Computed values

At the r²SCAN+rVV10 level, orthorhombic Ba$_{2}$CdMg$_{3}$Sb$_{4}$ in C222 shows a unit cell volume of 609.2 Å³ and a number of formula units Z of 2.